Calculated properties

r2SCAN0 predicts that monoclinic NiCa16Cs15I16Br32 in Cm has a cell volume V of 6272 Å³, a number of formula units Z of 2 and a volume per atom of 39.20 Å³.
AM05 predicts that tetragonal MnSrNO2 in P4/mmm has a cell volume V (Z = 1) of 55.21 Å³ and a volume per atom of 11.04 Å³.
DFT (r2SCAN) gives monoclinic gallium boride (Ga7B3) in P21/m a cell volume V (Z = 8) of 1352 Å³ and a volume per atom of 16.90 Å³.
r2SCAN+D4 gives triclinic B4H4S6 in P-1 a cell volume V (Z = 2) of 481.9 Å³.
DFT (r2SCAN) gives orthorhombic europium scandium oxide (EuScO3) in Pnma a cell volume V of 252.6 Å³ and a number of formula units Z of 4.
DFT (PBEsol) gives cubic iron trihydride in Pm-3m a cell volume V of 17.37 Å³ and a number of formula units Z of 1.
vdW-DF-cx gives Rh5Al3 in Cmmm a cell volume V of 218.3 Å³ and a number of atoms in the cell of 16.
MACE-MPA-0 (machine-learned potential) predicts that FeCoPt in I4mm has a cell volume V (Z = 2) of 78.78 Å³.
WC predicts that Mo3W2Al in P4/mmm has a cell volume V (Z = 1) of 93.22 Å³.
MS2 gives cubic intermetallic Mg2Y in Fd-3m a cell volume V (24 atoms) of 619.1 Å³ and a volume per atom of 25.80 Å³.
DFT (PBEsol) gives rhombohedral intermetallic AlCu in R-3m a cell volume V (hexagonal axes) of 80.38 Å³ and a number of formula units Z of 3.
revPBE predicts that cubic intermetallic NiPd in Pm-3m has a cell volume V of 27.13 Å³ and a number of atoms in the cell of 2.
DFT (r2SCAN) gives VRuRh6Ir in Fmm2 a cell volume V (Z = 4) of 491.4 Å³.
HSEsol gives monoclinic AlMg15Te8Se8 in Cm a cell volume V of 3739 Å³ and a number of formula units Z of 4.
DFT (r2SCAN) gives rhombohedral lithium copper magnesium nitride (LiCuMg2N2) in R3m a cell volume V (hexagonal axes, 18 atoms) of 194.8 Å³ and a volume per atom of 10.82 Å³.
PBE+U gives orthorhombic lithium iron gallium oxide (LiFe2Ga3O8) in Pmna a cell volume V of 293.7 Å³ and a number of atoms in the cell of 28.
DFT (r2SCAN) gives BaCuScSe3 in Cmcm a cell volume V (24 atoms) of 579.6 Å³.
PET-MAD-S 1.6 (machine-learned potential) predicts that hexagonal yttrium phosphide in P63/mmc has a cell volume V (4 atoms) of 112.5 Å³.
hybrid DFT (HSE06) predicts that Na4IrS4 in C2/m (remark: not the ground state) has a cell volume V of 402.6 Å³ and a number of atoms in the cell of 18.
PBE0 gives rock-salt barium oxide in Fm-3m a cell volume V of 169.3 Å³, a number of atoms in the cell of 8 and a volume per atom of 21.16 Å³.
PET-OMat-S (machine-learned potential) gives orthorhombic cobalt nickel silicide (CoNi3Si8) in Cmmm a cell volume V (Z = 2) of 314.4 Å³ and a volume per atom of 13.10 Å³.
r2SCAN+rVV10 gives hexagonal cesium gold chloride (CsAuCl2) in P63/mmc a cell volume V of 377.6 Å³ and a number of formula units Z of 2.
DFT (r2SCAN) predicts that CuP in Pbca has a cell volume V of 229.4 Å³ and a number of formula units Z of 8.
PET-OMat-S (machine-learned potential) predicts that monoclinic intermetallic Ru2IrRhCo3 in Pm has a cell volume V of 180.9 Å³, a number of formula units Z of 2 and a volume per atom of 12.92 Å³.
SevenNet-l3i5 (machine-learned potential) predicts that PdNiGe in P4/nmm has a cell volume V of 83.38 Å³ and a number of atoms in the cell of 6.
PET-OMat-S (machine-learned potential) predicts that orthorhombic intermetallic TiRh3Au5 in Imm2 has a cell volume V of 293.5 Å³ and a number of formula units Z of 2.
MACE-MPA-0 (machine-learned potential) predicts that tetragonal intermetallic Mg2Mn2Ti in I4/mmm has a cell volume V of 170.5 Å³ and a number of atoms in the cell of 10.
hybrid DFT (HSE06) predicts that triclinic Pb2NaLiBr5Cl in P1 has a cell volume V of 313.4 Å³ and a number of formula units Z of 1.
DFT (PBEsol) gives orthorhombic calcium nickel silicide (CaNi2Si) in Pmma a cell volume V of 134.8 Å³, a number of formula units Z of 2 and a volume per atom of 16.85 Å³.
DFT (PBEsol) predicts that Zn2In2PNO2 in Pm has a cell volume V of 124.9 Å³, a number of atoms in the cell of 8 and a volume per atom of 15.62 Å³.
DFT (PBEsol) predicts that tetragonal intermetallic Mn2CoPtNi2 in P4mm has a cell volume V of 71.22 Å³ and a number of formula units Z of 1.
MACE-MPA-0 (machine-learned potential) predicts that rhombohedral ordered In0.8Al0.2P0.8As0.2 in R3m has a cell volume V (hexagonal axes, 30 atoms) of 777.3 Å³.